At the r²SCAN level, Pd3Au2In4 (space group C2/m) shows a mean atomic volume of 18.7 Å³/atom. According to r²SCAN, SrHg2F8 (space group #97) has a strontium electric field gradient (Vzz) of -2.51 ×10²¹ V/m², a Sr quadrupolar asymmetry parameter ηQ of 0.00, a Sr NQCC (absolute value) of 18.5 MHz, a maximum strontium nuclear quadrupole resonance (NQR) frequency of 3.08 MHz, a fluorine electric field gradient (Vzz) of 18.1 ×10²¹ V/m² and a F quadrupolar asymmetry parameter ηQ of 0.12. At the r²SCAN level, Sc2WC3 (space group #55) shows a mean interband ε″ (800–2500 nm) of 27. According to r2SCAN+U shifted to the HSE06 gap, Li4MnCr3(PO4)4 (space group Pm) has a RI (long-wavelength limit) of 1.68, a clamped-ion dielectric permittivity ε(∞) of 2.81, a 589 nm refractive index of 1.69, a static electronic birefringence of 0.010, a 589 nm birefringence of 0.018 and a reciprocal dispersive power of 52. At the r2SCAN+U+rVV10 level, CsHg2MnBr8 (space group #2) shows a number of electrons in occupied 5p states per Cs atom of 6.0, a barycentre of the filled part of the Cs 5p band referenced to the valence band edge Ev of -6.91 eV, a number of electrons in occupied 5d states per Hg atom of 10, a barycentre of the filled part of the Hg 5d band referenced to the valence band edge Ev of -5.96 eV, a number of electrons in occupied 3d states per Mn atom of 5.2 and a barycentre of the filled part of the Mn 3d band referenced to the valence band edge Ev of -3.74 eV. According to HSE06, Ge on Y's site next to interstitial H in cubic Y2O3 (space group Ia-3) has an Eb for (Ge_Y-H_i)^+2 formed from Ge_Y^+1 + H_i^+1 (> 0 is attractive) of 0.31 eV, an Eb for (Ge_Y-H_i)^0 formed from Ge_Y^+1 + H_i^-1 (> 0 is attractive) of 0.84 eV and an Eb for (Ge_Y-H_i)^-2 formed from Ge_Y^-1 + H_i^-1 (> 0 is attractive) of -0.13 eV. At the HSE06 + SOC level, holes in NaLa(SO4)2 (space group #2) (remark: The holes are so heavy that they may hop rather than move in bands, which the calculation assumes) shows a peak thermoelectric power factor per relaxation time at 300 K of 8.0 ×10¹⁰ W/(m K² s), a peak thermoelectric power factor per relaxation time at 600 K of 8.9 ×10¹⁰ W/(m K² s) and a peak thermoelectric power factor per relaxation time at 900 K of 8.7 ×10¹⁰ W/(m K² s). At the r²SCAN level, MnPt5 (space group #65) shows a d(log moment)/d(log volume) of 0.55 and a bulk modulus (K) of 239 GPa. According to r2SCAN+rVV10, PmYCl3 (space group C2/m) has a dNN(Y–Cl) of 2.74 Å and a dNN(Pm–Cl) of 2.76 Å. At the r²SCAN level, V2Mn2Co2GeSi (space group #115) shows a magnetic polarization J of 0.25 T and a degree of spin polarisation at the Fermi energy of 100 %. According to r2SCAN+rVV10, Cd9Ga4Te11 (space group #25) has an incompressibility of 42 GPa. At the r2SCAN+rVV10 level, C17H21NO (space group #2) shows a heat of formation of -0.14 eV per atom.